- TaSr6O8 (Fm-3m, no. 225), 300 K: r2SCAN frequency below which phonons contribute 50% of κ_L 46 1/cm, frequency below which phonons contribute 90% of κ_L 216 1/cm
- lead arsenite (PbAs2O4) (P2_1/c, no. 14), 300 K: r2SCAN frequency below which phonons contribute 50% of κ_L 23 1/cm, frequency below which phonons contribute 90% of κ_L 231 1/cm